rock-salt CdS (space group Fm-3m) was studied in PBE, where its cell volume (Z = 4) equals 166.8 Å³.
Within r2SCAN+U, Ca2NiWO6 (space group Fm-3m) is found to have a cell volume of 471.2 Å³ and a number of formula units Z of 4.
ScZnAl (space group Imma) was studied in r2SCAN, where its cell volume (Z = 4) equals 206.5 Å³.
Within HSE06, Cu2GeS2Se (space group Imm2) is found to have a cell volume of 236.4 Å³, a number of atoms in the cell of 12 and a volume per atom of 19.70 Å³.
Within r2SCAN, K6Li5TlBa5Zn6GeF36 (space group Cm) is found to have a cell volume (Z = 2) of 1621 Å³.
Within revTPSS, K2N3Br (space group P4/mbm) is found to have a cell volume (12 atoms) of 266.4 Å³.
In6AlN7 (space group R3m) was studied in r2SCAN, where its cell volume (hexagonal axes) equals 623.8 Å³, its number of atoms in the cell equals 42 and its volume per atom equals 14.85 Å³.
AlVO4 (space group C2/m) was studied in PBEsol, where its cell volume (24 atoms) equals 255.0 Å³.
Within SG4, AgIn3Sb2Se2 (space group P-4m2) is found to have a cell volume (Z = 1) of 246.7 Å³.
Within r2SCAN+rVV10, Hf2TiTe6 (space group C2/m) is found to have a cell volume (Z = 2) of 534.7 Å³.
Rh2Ni4In7Sn (space group Pm) was studied in PBEsol, where its cell volume (Z = 1) equals 260.7 Å³.
Co4NiCu2 (space group C2/m) was studied in HSE06 (remark: doubtful), where its cell volume (14 atoms) equals 168.7 Å³ and its volume per atom equals 12.05 Å³.
InN (space group F-43m) was studied in PBE+D3(BJ), where its cell volume (Z = 4) equals 128.0 Å³ and its volume per atom equals 16.00 Å³.
B2AsBi (space group R3m) was studied in PBEsol, where its cell volume (hexagonal axes, 24 atoms) equals 403.7 Å³ and its volume per atom equals 16.82 Å³.
Within MACE-MPA-0 (machine-learned potential), Sr2SnTiO6 (space group Fm-3m) is found to have a cell volume of 519.9 Å³ and a number of atoms in the cell of 40.
SiMoN2Br4 (space group Amm2) was studied in rev-vdW-DF2, where its cell volume (16 atoms) equals 495.4 Å³ and its volume per atom equals 30.96 Å³.